Calculated properties

Formula & Symmetry & Method & Remark & Result \\
\hline
Ta$_6$GeBi & #129 & DFT-r2SCAN & - & unit-cell volume (80 atoms) 1580 Å³ \\
CuZn$_4$O$_5$ & #44 & DFT-PBEsol & - & cell volume V (Z = 2) 234.7 Å³; volume per atom 11.74 Å³ \\
Eu$_5$Cd$_2$Zn$_3$ & #123 & PBE+U & - & volume of the conventional unit cell 297.5 Å³; number of atoms in the cell 10 \\
bct In & - & DFT (LDA) & - & unit cell volume (2 atoms) 49.01 Å³ \\
Co4LiZnGe2 & P4/mmm & PET-OMat-S (machine-learned potential) & - & volume of the conventional unit cell 93.35 Å³; number of formula units Z 1 \\
UPt & #63 & DFT (LDA) & doubtful: this method may have relaxed the cell to another structure than the given one & cell volume V 158.6 Å³; number of formula units Z 4 \\
VMoN$_2$ & #164 & DFT-r2SCAN & doubtful: the cell's symmetry or starting geometry may have kept it from a lower structure & unit cell volume 37.09 Å³; number of atoms in the cell 4 \\
Rb3ScCl6 & Fm-3m & DFT-PBEsol & - & cell volume 1323 Å³; number of atoms in the cell 40 \\